At the r2SCAN+rVV10 level, Li2CaC2O6 [R-3] shows a m*_DOS (electrons) of 2.3 mₑ, an effective density of states for electrons at T = 300 K of 8.9e+19 per cm³, a splitting between the lowest and second-lowest conduction bands of 1.20 eV, a hole effective mass of 4.0 mₑ, a mdh* of 13 mₑ and a valence band effective density of states Nv at 300 K of 1.2e+21 per cm³. According to r2SCAN+rVV10, AuNb2Te4 [P3m1] has a Drude plasma frequency of 2.35 eV, a √⟨v_F²⟩ of 3.29 ×10⁵ m/s, a ρ0λ product of 30.0 ×10⁻¹⁶ Ω m², a min. plasma freq. of 1.99 eV, a largest principal plasma frequency of 2.51 eV and a resistivity × MFP along the best axis of 24.5 ×10⁻¹⁶ Ω m². According to r2SCAN, Ga2RuCo [P4/mmm] has a main component Vzz of the EFG tensor at Co of 0.42 ×10²¹ V/m², a ηQ(Co) of 0.63, a Co quadrupolar coupling constant CQ (absolute value) of 4.25 MHz, a highest-frequency Co NQR line of 0.872 MHz, a main component Vzz of the EFG tensor at Ru of -0.87 ×10²¹ V/m² and a ηQ(Ru) of 0.47. According to r2SCAN, InZnAg [P3m1] has an electron occupation of the 4d subshell per silver atom of 9.8, an occupied Ag 4d band centre relative to EF of -5.14 eV, an electron occupation of the 3d subshell per zinc atom of 10, an occupied Zn 3d band centre relative to EF of -7.60 eV, an electron occupation of the 5s subshell per indium atom of 1.3 and an occupied In 5s band centre relative to EF of -5.27 eV. At the HSE06+SOC level, n-type conduction in GaY3S6 [Cmc21] shows a Seebeck coefficient α for a doping density of 1e+18/cm³ at 300 K of -567 μV K⁻¹, a Seebeck coefficient α for a doping density of 1e+19/cm³ at 300 K of -372 μV K⁻¹, a Seebeck coefficient α for a doping density of 1e+20/cm³ at 300 K of -195 μV K⁻¹ and a Seebeck coefficient α for a doping density of 1e+21/cm³ at 300 K of -63 μV K⁻¹. According to r2SCAN, a (10-10)-oriented CuLuO2 surface [P63/mmc] has a surface formation energy of 0.93 J m-2. At the r2SCAN level, Gd2B3C2 [Cmmm] (remark: metallic, and in good metals electrons carry most of the heat) shows a Wiedemann–Franz estimate of the electron thermal conductivity in PBEsol at 300 K of 22 W m-1 K-1, a Pugh's ratio B/G of 2.30, a compressional wave velocity of 5.78 km s⁻¹, a shear-wave speed cs of 3.03 km s⁻¹, an average sound velocity of 3.39 km s⁻¹, a θ_Debye of 436 K and a theoretical minimum κL of 1.2 W m-1 K-1. According to TM, Ta5RhPt4 [P4/mmm] has a density of states within about 0.4 eV of the Fermi energy of 0.635 states/eV per atom. According to r2SCAN, La11Au4Al9 [Cmmm] has an electron occupation of the 3p subshell per aluminum atom of 2.0 and an occupied Al 3p band centre relative to EF of -1.68 eV. At the r2SCAN+rVV10 level, C6H6CeNO8S [P-1] shows a 24 component of the elastic stiffness tensor in Voigt notation of 0.5 GPa, a 25 component of the elastic stiffness tensor in Voigt notation of 3.3 GPa, a 26 component of the elastic stiffness tensor in Voigt notation of -3.6 GPa, a 34 component of the elastic stiffness tensor in Voigt notation of -1.9 GPa, a 35 component of the elastic stiffness tensor in Voigt notation of 21.7 GPa and a 36 component of the elastic stiffness tensor in Voigt notation of -1.1 GPa. At the r2SCAN level, InAg7Mg2Sb2 [Cmmm] shows a Drude plasma frequency of 3.98 eV, a √⟨v_F²⟩ of 7.82 ×10⁵ m/s, a ρ0λ product of 26.8 ×10⁻¹⁶ Ω m², a min. plasma freq. of 3.12 eV, a largest principal plasma frequency of 4.40 eV and a resistivity × MFP along the best axis of 23.1 ×10⁻¹⁶ Ω m². At the r2SCAN+rVV10 level, Ba6Sb2I3Cl [C2/m] shows a main component Vzz of the EFG tensor at Sb of -3.42 ×10²¹ V/m², a ηQ(Sb) of 0.60, a Sb quadrupolar coupling constant CQ (absolute value) of 45.0 MHz, a highest-frequency Sb NQR line of 12.7 MHz, a main component Vzz of the EFG tensor at Cl of -1.85 ×10²¹ V/m² and a ηQ(Cl) of 0.06. According to r2SCAN, a (103)-oriented Pt5Ru surface [P4/mmm] has a surface formation energy of 1.86 J m-2. At the r2SCAN+rVV10 level, AlGaMgSe4 [I-4] shows a G-modulus of 21.6 GPa, a modulus of elasticity in tension of 55.1 GPa, a Poisson's ratio ν of 0.27, a ρ of 4.13 g/cc, a B of 40.5 GPa and a Ranganathan–Ostoja-Starzewski anisotropy index of 1.3. At the r2SCAN+rVV10 level, VCaSb3 [Pbcm] shows a V spin moment magnitude (with SOC) of 2.11 μB. According to r2SCAN, Cu3Sm2As3 [Pnma] has an average Sm Bader charge of 1.65 e, an average Cu Bader charge of 0.08 e and an average As Bader charge of -1.18 e. At the r2SCAN level, the (100) surface of ZnBeSe2 [P-4m2] (ending in BeSe over ZnSe, from the bulk band edges) shows a surface ionization energy of 6.04 eV. According to r2SCAN+rVV10, C14H8F16I2N2 [P-1] has a theoretical minimum vertical gap between the valence and conduction bands of 4.59 eV and a theoretical electronic band gap Eg with SOC included of 4.32 eV. At the r2SCAN+SOC level, TiMnCuS4 [Imma] shows a total spin magnetisation (μ₀M_spin) of 0.37 T. At the r2SCAN level, RhRu5Ti6 [Immm] shows a 11 component of the elastic stiffness tensor in Voigt notation of 367 GPa, a 12 component of the elastic stiffness tensor in Voigt notation of 130 GPa, a 13 component of the elastic stiffness tensor in Voigt notation of 186 GPa, a 22 component of the elastic stiffness tensor in Voigt notation of 415 GPa, a 23 component of the elastic stiffness tensor in Voigt notation of 130 GPa and a 33 component of the elastic stiffness tensor in Voigt notation of 368 GPa. At the r2SCAN with HSE06 band edges level, the V3Ge/Si(111) interface shows an Ec − EF at the interface of 0.451 eV and an EF − Ev at the interface of 0.668 eV. At the r2SCAN+rVV10 with HSE06 band edges level, a Sb-site vacancy in LaSrSbTe [R3m] (in the growth limit that most favours this defect) (remark: further charges may be stable) shows a ΔEf(q = +3) with the Fermi energy at the VBM of -0.65 eV, a ΔEf(q = +2) with the Fermi energy at the VBM of -0.58 eV, a ΔEf(q = +1) with the Fermi energy at the VBM of 0.27 eV and a ΔEf(q = 0) with the Fermi energy at the VBM of 1.16 eV. According to r2SCAN shifted to the HSE06 gap, Ga2(TeO3)3·3H2O [R3c] has an energy at which direct absorption first reaches 1 per micrometre of 5.33 eV, a theoretical excess of the optical onset over the energy gap of 0.03 eV, an energy at which direct absorption first reaches 10 per micrometre of 5.51 eV, a direct absorption coefficient at 589 nm of 0.00 per μm and a photovoltaic efficiency limit of a 0.5 μm film from direct optical transitions of 0.0 %. According to HSE06 with r2SCAN's spin-orbit shift, MoSeS on WSeS has a theoretical Eg(WSeS) of 1.904 eV and a theoretical Eg(MoSeS) of 1.938 eV.